Simulation summary

C1 Co2 Ru1 Sc1 [P4/mmm, tetragonal] (-1% biaxial strain in the (001) plane) was studied in PBEsol+DMFT, where its electronic specific-heat coefficient γ equals 15.465 mJ/(mol K²). C1 P1 V3 [Cmcm, orthorhombic] was studied in PBEsol+DMFT, where its electronic specific-heat coefficient γ equals 11.450 mJ/(mol K²). Within PBEsol+DMFT, MoPt6Ni5 [Immm] is found to have an electronic specific-heat coefficient γ of 62.29 mJ/(mol K²). Within PBEsol+DMFT, P1 Pt5 Ti1 [P4/mmm, tetragonal] is found to have an electronic specific-heat coefficient γ of 11.046 mJ/(mol K²). Within PBEsol+DMFT, Hf1 O8 Ta2 Ti1 [P2/m, monoclinic] (at 7.5 GPa) is found to have an electronic specific-heat coefficient γ of 47.99 mJ/(mol K²). Within PBEsol+DMFT, Ag1 Al4 Ir2 Ni1 [Cmmm, orthorhombic] is found to have an electronic specific-heat coefficient γ of 5.672 mJ/(mol K²). C2 Fe1 [Immm, orthorhombic] was studied in PBEsol+DMFT, where its electronic specific-heat coefficient γ equals 1.476 mJ/(mol K²). Within PBEsol+DMFT, Ga2 Mn2 Si1 [P3̄m1, trigonal] (-2% biaxial strain in the (0001) plane) is found to have an electronic specific-heat coefficient γ of 52.05 mJ/(mol K²). Within PBEsol+DMFT, Al1 Ni12 P3 [P4/mmm, tetragonal] (at 12 GPa) is found to have an electronic specific-heat coefficient γ of 23.71 mJ/(mol K²). Within PBEsol+DMFT, Ge1 Ni3 Te2 [P6₃/mmc, hexagonal] is found to have an electronic specific-heat coefficient γ of 9.810 mJ/(mol K²). Mg1 Sc1 Ti1 [P3m1, trigonal] (on the lattice of MgScZr) was studied in PBEsol+DMFT, where its electronic specific-heat coefficient γ equals 8.928 mJ/(mol K²). Nb2 Ta1 [C2/m, monoclinic] (+0.5% uniaxial strain along [100]) was studied in PBEsol+DMFT, where its electronic specific-heat coefficient γ equals 10.020 mJ/(mol K²).